| compound | symmetry | method | distance to the next conduction band [eV] | hole mass [m_e] | hole density of states mass [m_e] | effective density of valence states at 300 K [per cm³] | distance to the next valence band [eV] |
|---|---|---|---|---|---|---|---|
| Ag1 Ce1 F5 | C2/c, monoclinic | r2SCAN | 0.00 | 14 | 13 | 1.1e+21 | 0.00 |